DFT results

r²SCAN gives CsNO2 in No. 152 a S_vib at 50 K of 32.4 J/(mol K), a S_vib at 100 K of 70.0 J/(mol K), a S_vib at 200 K of 117.2 J/(mol K), a S_vib at 298 K of 146.8 J/(mol K), a S_vib at 600 K of 204.8 J/(mol K) and a S_vib at 1000 K of 251.6 J/(mol K). When CsNO2 (cubic, Pm-3m) is measured, the standard entropy is 181.2 J/(mol K) (298 K).
r²SCAN predicts that BeP2 in No. 92 has a S_vib at 50 K of 1.2 J/(mol K), a S_vib at 100 K of 8.1 J/(mol K), a S_vib at 200 K of 27.9 J/(mol K), a S_vib at 298 K of 47.1 J/(mol K), a S_vib at 600 K of 91.2 J/(mol K) and a S_vib at 1000 K of 127.5 J/(mol K).
r2SCAN+rVV10 gives VBaCsS4 in No. 62 a S_vib at 50 K of 44.8 J/(mol K), a S_vib at 100 K of 106.4 J/(mol K), a S_vib at 200 K of 195.3 J/(mol K), a S_vib at 298 K of 256.2 J/(mol K), a S_vib at 600 K of 371.7 J/(mol K) and a S_vib at 1000 K of 459.2 J/(mol K).
r²SCAN gives Fe2UGe2 in No. 139 a S_vib at 50 K of 26.5 J/(mol K), a S_vib at 100 K of 69.0 J/(mol K), a S_vib at 200 K of 136.5 J/(mol K), a S_vib at 298 K of 182.0 J/(mol K), a S_vib at 600 K of 266.5 J/(mol K) and a S_vib at 1000 K of 329.5 J/(mol K).
r²SCAN predicts that Ta3La2O8S2 in No. 58 has a S_vib at 50 K of 26 J/(mol K), a S_vib at 100 K of 93 J/(mol K), a S_vib at 200 K of 231 J/(mol K), a S_vib at 298 K of 340 J/(mol K), a S_vib at 600 K of 572 J/(mol K) and a S_vib at 1000 K of 754 J/(mol K).
r²SCAN predicts that cryolite-type ScNa3Cl6 has a S_vib at 50 K of 49 J/(mol K), a S_vib at 100 K of 137 J/(mol K), a S_vib at 200 K of 275 J/(mol K), a S_vib at 298 K of 367 J/(mol K), a S_vib at 600 K of 536 J/(mol K) and a S_vib at 1000 K of 662 J/(mol K).
r²SCAN gives ZrTiAs in I4/mmm a S_vib at 50 K of 4.2 J/(mol K), a S_vib at 100 K of 21.6 J/(mol K), a S_vib at 200 K of 57.9 J/(mol K), a S_vib at 298 K of 84.0 J/(mol K), a S_vib at 600 K of 134.1 J/(mol K) and a S_vib at 1000 K of 171.9 J/(mol K).
r2SCAN+rVV10 predicts that Th3P4-type Th3As4 has a S_vib at 50 K of 32.9 J/(mol K), a S_vib at 100 K of 102.2 J/(mol K), a S_vib at 200 K of 204.4 J/(mol K), a S_vib at 298 K of 270.2 J/(mol K), a S_vib at 600 K of 389.9 J/(mol K) and a S_vib at 1000 K of 478.8 J/(mol K).
r2SCAN+U gives Mn2Pt2O7 in Fd-3m a S_vib at 50 K of 11 J/(mol K), a S_vib at 100 K of 47 J/(mol K), a S_vib at 200 K of 132 J/(mol K), a S_vib at 298 K of 206 J/(mol K), a S_vib at 600 K of 368 J/(mol K) and a S_vib at 1000 K of 502 J/(mol K).
r²SCAN predicts that YSe2O6 in No. 14 has a S_vib at 50 K of 18.0 J/(mol K), a S_vib at 100 K of 58.5 J/(mol K), a S_vib at 200 K of 136.8 J/(mol K), a S_vib at 298 K of 198.9 J/(mol K), a S_vib at 600 K of 333.0 J/(mol K) and a S_vib at 1000 K of 441.9 J/(mol K).
r²SCAN gives CsV3O8 in P21/m a S_vib at 50 K of 30 J/(mol K), a S_vib at 100 K of 78 J/(mol K), a S_vib at 200 K of 173 J/(mol K), a S_vib at 298 K of 252 J/(mol K), a S_vib at 600 K of 425 J/(mol K) and a S_vib at 1000 K of 568 J/(mol K).
r2SCAN+U predicts that SrCo4O8 in C2/m has a S_vib at 50 K of 12 J/(mol K), a S_vib at 100 K of 40 J/(mol K), a S_vib at 200 K of 114 J/(mol K), a S_vib at 298 K of 191 J/(mol K), a S_vib at 600 K of 376 J/(mol K) and a S_vib at 1000 K of 532 J/(mol K).
r2SCAN+U predicts that hexagonal Ce2O3 has a S_vib at 50 K of 12.0 J/(mol K), a S_vib at 100 K of 39.0 J/(mol K), a S_vib at 200 K of 91.5 J/(mol K), a S_vib at 298 K of 132.0 J/(mol K), a S_vib at 600 K of 212.0 J/(mol K) and a S_vib at 1000 K of 274.5 J/(mol K). When it is measured, the standard entropy is 151 J/(mol K) (298 K).
r2SCAN+rVV10 gives Ba2MgBiAs in Cmc21 a S_vib at 50 K of 40.0 J/(mol K), a S_vib at 100 K of 97.0 J/(mol K), a S_vib at 200 K of 173.0 J/(mol K), a S_vib at 298 K of 220.5 J/(mol K), a S_vib at 600 K of 306.5 J/(mol K) and a S_vib at 1000 K of 369.5 J/(mol K).
r2SCAN+U gives Ni4ZnO8 in No. 166 a S_vib at 50 K of 9 J/(mol K), a S_vib at 100 K of 36 J/(mol K), a S_vib at 200 K of 112 J/(mol K), a S_vib at 298 K of 190 J/(mol K), a S_vib at 600 K of 376 J/(mol K) and a S_vib at 1000 K of 532 J/(mol K).
r2SCAN+U gives Nb2MnMg2O8 in No. 15 a S_vib at 50 K of 10 J/(mol K), a S_vib at 100 K of 47 J/(mol K), a S_vib at 200 K of 142 J/(mol K), a S_vib at 298 K of 228 J/(mol K), a S_vib at 600 K of 420 J/(mol K) and a S_vib at 1000 K of 577 J/(mol K).